First-principles data

[DFT (r2SCAN)] tetragonal Zr2La2O5Se2 [I4/mmm]: conventional cell volume (22 atoms) = 413.8 Å³, volume per atom = 18.81 Å³
[DFT (r2SCAN)] cubic HfNaRbF6 [F-43m]: unit cell volume (Z = 4) = 631.1 Å³
[MACE-MPA-0 (machine-learned potential)] hexagonal Sn4GaZnRu6 [P6/mmm]: unit cell volume (12 atoms) = 226.4 Å³
[DFT-PBEsol] tetragonal Ti2LaNaO6 [I-42m]: unit-cell volume = 227.8 Å³, number of atoms in the cell = 20, volume per atom = 11.39 Å³